Simulation summary

With G0W0 from HSE06, we obtain for InMoO4Zn (Imma, orthorhombic) (start: HSE06) a band gap by G0W0 from HSE06 of 2.23 eV, a least direct gap within one spin by G0W0 from HSE06 of 2.46 eV, a splitting of the conduction edge between the spins by G0W0 from HSE06 of 0.00 eV and a splitting of the valence edge between the spins by G0W0 from HSE06 of 0.00 eV.